Within r2SCAN+rVV10, amorphous aluminum lanthanum oxynitride (La/(Al+La) = 0.46, N/(N+O) = 0.05) (remark: a learned potential made the glass) is found to have a S_vib(300 K) of 2.38 k_B per atom and a phonon zero-point energy of 72.0 meV atom⁻¹.

Within r²SCAN, the iridium boride Ir2B3 (space group C2/m) is found to have a formation energy relative to the convex hull of 105 meV atom⁻¹, an atomisation energy per atom of 6.67 eV per atom, a D(EF) of 0.30 per eV per atom, a γ_band of 3.55 mJ/(mol K²), a density of 13.73 g/cm³ and a spin-orbit-corrected formation energy per atom of -0.092 eV per atom.

HfZrGa intermetallic (space group Fmmm) was studied in r²SCAN, where its heat capacity at 50 K and constant volume equals 25.8 J/(mol K), its heat capacity at 100 K and constant volume equals 53.1 J/(mol K), its heat capacity at 200 K and constant volume equals 68.1 J/(mol K), its heat capacity at 298 K and constant volume equals 71.7 J/(mol K), its heat capacity at 600 K and constant volume equals 74.1 J/(mol K) and its heat capacity at 1000 K and constant volume equals 74.4 J/(mol K).

The (10-11) face of nickel selenide Ni2Se3 (space group R-3c) (5.0 Å thick) was studied in PBEsol+DMFT, where its electronic specific heat coefficient Cel/T equals 8.495 mJ/(mol K²).